- K$_3$TaMn$_2$P$_4$ (Cm): PBE, unrelaxed mean altermagnetic splitting in PBE 0.361 eV, largest altermagnetic splitting in PBE 0.93 eV, largest site moment in PBE 3.68 μB